{"formula": "TlCu(SO4)(OH)", "sg": "No. 11", "xc": "r²SCAN+rVV10", "dE_g/dP [meV/GPa]": 3.9, "theoretical band-gap deformation potential dE_g/d ln V [eV]": -0.17, "theoretical change in the smallest direct energy gap per unit volumetric strain [eV]": -0.15, "slope of ln(magnetic moment) vs. ln(volume)": 0.05, "bulk modulus under hydrostatic loading [GPa]": 43.1}
{"formula": "ScSbTe3", "sg": "Pnma", "xc": "r²SCAN+rVV10", "dE_g/dP [meV/GPa]": -21.9, "theoretical band-gap deformation potential dE_g/d ln V [eV]": 0.58, "theoretical change in the smallest direct energy gap per unit volumetric strain [eV]": 0.11, "bulk modulus under hydrostatic loading [GPa]": 26.5}